DFT results

KTi5Te10 [P-1, No. 2]
functional: r2SCAN+rVV10
remark: the magnetic order is undecided
total magnetic moment: 1.39 μB per formula unit

Sr2BiCoO6 [P-1, No. 2]
functional: r2SCAN meta-GGA
total magnetic moment: 0.00 μB per formula unit

LiMo2N3 [R-3m, No. 166]
functional: DFT (PBEsol)
total magnetic moment: 0.00 μB per formula unit

VTcF6 [R-3, No. 148]
functional: r2SCAN+U
total magnetic moment: 0.00 μB per formula unit

TiNbBe3Al [P63mc]
functional: r2SCAN meta-GGA
total magnetic moment: 1.38 μB per formula unit

BaScFe2O5 [P4/nmm, No. 129]
functional: PBE+U
total magnetic moment: 0.00 μB per formula unit

NaAgAs2S4 [P1]
functional: r2SCAN meta-GGA
total magnetic moment: 0.00 μB per formula unit

CaAu [Pm-3m, No. 221]
functional: DFT (PBE)
total magnetic moment: 0.00 μB per formula unit

Mn3CuP4O16 [Pm, No. 6]
functional: r2SCAN meta-GGA
total magnetic moment: 12.0 μB per formula unit

HfZr2VO8 [Amm2, No. 38]
functional: WC
remark: another spin order may be lower
total magnetic moment: 1.00 μB per formula unit

PdAl4F15 [C2/c, No. 15]
functional: r2SCAN meta-GGA
remark: the magnetic order is undecided
total magnetic moment: 1.0 μB per formula unit

chlorine monofluoride [P21/c, No. 14]
functional: rev-vdW-DF2
total magnetic moment: 0.00 μB per formula unit

Ca3Pd [Pnma]
functional: r2SCAN meta-GGA
total magnetic moment: 0.00 μB per formula unit

FeCo3Pt4Ni6 [Pm, No. 6]
functional: r2SCAN meta-GGA
remark: another spin order may be lower
total magnetic moment: 14.53 μB per formula unit

EuO [Fm-3m]
functional: r2SCAN meta-GGA
total magnetic moment: 7.0 μB per formula unit

lithium cobalt phosphate [C2/c, No. 15]
functional: r2SCAN+U
total magnetic moment: 0.00 μB per formula unit

scheelite-type silver pertechnetate
functional: r2SCAN meta-GGA
total magnetic moment: 0.00 μB per formula unit

Ti7Ta2O7N2 [Amm2, No. 38]
functional: r2SCAN meta-GGA
total magnetic moment: 0.00 μB per formula unit

LiAlP2 [C2221]
functional: r2SCANh
total magnetic moment: 0.00 μB per formula unit

FeCoPt6 [Fm-3m, No. 225]
functional: GAM
remark: another spin order may be lower
total magnetic moment: 8.23 μB per formula unit

Sr24CrHf5O36 [P-3, No. 147]
functional: r2SCAN0
remark: the magnetic order is undecided
total magnetic moment: 2.00 μB per formula unit

rutile iridium dioxide
functional: rev-vdW-DF2
total magnetic moment: 0.00 μB per formula unit

Rh2SiB [P-3m1, No. 164]
functional: r2SCAN meta-GGA
total magnetic moment: 0.00 μB per formula unit

Zr3Mn2Pd [P4/mmm, No. 123]
functional: r2SCAN meta-GGA
total magnetic moment: 4.51 μB per formula unit